Calculated properties

- Sr7CaPt2O12 (R32), at 600 K: r²SCAN lattice thermal conductivity within one 100 nm grain (a) 1.7 W/(m K), lattice thermal conductivity within one 100 nm grain (b) 1.7 W/(m K), lattice thermal conductivity within one 100 nm grain (c) 2.1 W/(m K)
- ScVFe2C (P4/mmm): PET-OMat-S (machine-learned potential) elastic constant C44 42.18 GPa, Poisson's ratio (Hill average) 0.310, longitudinal speed of sound in a polycrystal 6.177 km/s, transverse speed of sound in a polycrystal 3.241 km/s, elastic Debye temperature 471.2 K
- MnCu3(221) surface (Pm-3m): r²SCAN surface energy 1.64 J/m2
- Ga2Ge2Se5 (Pna21): HSE calculated band gap 2.29 eV